## Al6BSb7 (R3m, no. 160)
PET-OMat-S (machine-learned potential) results
shear modulus (Hill average): 28.73 GPa
Young's modulus (Hill average): 72.75 GPa
elastic constant C11: 91.85 GPa
elastic constant C12: 32.70 GPa
elastic constant C13: 27.71 GPa
elastic constant C33: 107.1 GPa

## SnS2 (P42/nmc, no. 137)
r²SCAN+D3(BJ) results
shear modulus (Hill average): 14.61 GPa
Young's modulus (Hill average): 37.43 GPa
elastic constant C11: 106.0 GPa
elastic constant C12: 3.53 GPa
elastic constant C13: 16.21 GPa

## Sr3RuO6 (R-3, no. 148)
SevenNet-l3i5 (machine-learned potential) results
shear modulus (Hill average): 29.55 GPa
Young's modulus (Hill average): 79.88 GPa
elastic constant C11: 144.8 GPa
elastic constant C12: 64.31 GPa
elastic constant C13: 70.44 GPa
elastic constant C33: 111.8 GPa

## TiTaNb (I4mm, no. 107)
PET-OMat-S (machine-learned potential) results
shear modulus (Hill average): 13.98 GPa
Young's modulus (Hill average): 40.49 GPa
elastic constant C11: 172.4 GPa
elastic constant C12: 96.59 GPa
elastic constant C13: 120.2 GPa
elastic constant C33: 154.4 GPa

## Ag3NbS3Se (R3m, no. 160)
PET-OMat-S (machine-learned potential) results
shear modulus (Hill average): 11.98 GPa
Young's modulus (Hill average): 30.77 GPa
elastic constant C11: 39.08 GPa
elastic constant C12: 14.53 GPa
elastic constant C13: 18.23 GPa
elastic constant C33: 33.59 GPa

## MgCd3Se4 (P-43m, no. 215)
DFT-PBEsol results
shear modulus (Hill average): 15.33 GPa
Young's modulus (Hill average): 41.81 GPa
highest zone-centre vibration of the computed cell: 274.6 cm⁻¹
energy of mixing from MgSe and CdSe in the F-43m structure: 2.065 meV/atom
Poisson's ratio (Hill average): 0.364
longitudinal speed of sound in a polycrystal: 3.756 km/s

## Hf2CrMn (Fm-3m, no. 225)
SevenNet-l3i5 (machine-learned potential) results
shear modulus (Hill average): 14.99 GPa
Young's modulus (Hill average): 43.50 GPa
elastic constant C11: 197.8 GPa
elastic constant C12: 123.4 GPa
elastic constant C44: 7.28 GPa
Poisson's ratio (Hill average): 0.451

## CuMo8 (I4/mmm, no. 139), on the lattice of TiMo8
PET-OMat-S (machine-learned potential) results
shear modulus (Hill average): 51.41 GPa
Young's modulus (Hill average): 142.0 GPa
elastic constant C11: 269.5 GPa
elastic constant C12: 171.1 GPa
elastic constant C13: 142.1 GPa
elastic constant C33: 347.6 GPa